{"formula": "tetragonal RhCu8", "sg": "I4/mmm, tetragonal", "xc": "r2SCAN meta-GGA", "interband contribution to ε_2 at 0.5 eV": 50, "interband contribution to ε_2 at 0.75 eV": 28, "interband contribution to ε_2 at 1 eV": 41, "interband contribution to ε_2 at 1.25 eV": 37, "interband contribution to ε_2 at 1.5 eV": 27, "interband contribution to ε_2 at 2 eV": 16}